Within r²SCAN, PtK₂As₂S₆ [No. 147] is found to have a net moment per formula unit of 0.00 μB.

Sn2Se3 [Pnma] was studied in r²SCAN+rVV10, where its net moment per formula unit equals 0.00 μB.

Within r²SCAN, Cu₄O [No. 28] is found to have a net moment per formula unit of 0.00 μB.

Within r²SCAN, MgCdBe2S4 [C2221] is found to have a net moment per formula unit of 0.00 μB.

Within r²SCAN+rVV10, cubic SnCsCl₃ [No. 221] is found to have a net moment per formula unit of 0.00 μB.

Within r²SCAN+U+rVV10, C₇H₁₄MnO₁₂ [No. 2] is found to have a net moment per formula unit of 0.00 μB.

Mo₂CrO₈ [No. 164] was studied in HSE12s (remark: another spin order may be lower), where its net moment per formula unit equals 2.00 μB.

Within r²SCAN, Sn₂Ni₂Ac [No. 70] is found to have a net moment per formula unit of 0.00 μB.

Within r²SCAN+D4, CuHgSBr [Pmn21] is found to have a net moment per formula unit of 0.00 μB.

ZrP₂O₇ [No. 58] was studied in PBE0, where its net moment per formula unit equals 0.00 μB.

Within HSE, Cd2Sn2As3P [C2] is found to have a net moment per formula unit of 0.00 μB.

Within r²SCAN, Ag₃NaCs₄F₁₂ [No. 139] is found to have a net moment per formula unit of 0.00 μB.